Simulation summary

MAX-phase Mn$_{2}$GaC, (10-12) surface | r2SCAN+rVV10 | work function Φ 4.29 eV
intermetallic CaLaPdAu (space group No. 216), (110) surface, 7.6 Å film | rMS-RPBEl | work function Φ 2.68 eV
CrRu2 (space group Pnma), (100) surface, 7.7 Å film | DFT (r2SCAN) | work function Φ 4.39 eV
intermetallic Ta$_{2}$VW$_{3}$ (space group No. 123), (110) surface, 6.7 Å film | hybrid DFT (HSE06) | work function Φ 4.96 eV
intermetallic Ti$_{4}$Ru$_{5}$Ga (space group No. 123), (110) surface, 4.3 Å film | DFT (r2SCAN) | work function Φ 4.53 eV
intermetallic Zr$_{6}$Pd$_{7}$Al$_{16}$ (space group No. 225), (100) surface, terminated by 4 Al over Zr$_{4}$Pd$_{3}$ | DFT (r2SCAN) | work function Φ 4.29 eV
Zr$_{4}$SiC$_{3}$ (space group No. 194), (10-12) surface | DFT (r2SCAN) | work function Φ 3.40 eV
zirconium niobium carbide ZrNb$_{3}$C$_{3}$ (space group No. 160), (11-20) surface, 4.7 Å film | DFT (PBEsol) | work function Φ 3.57 eV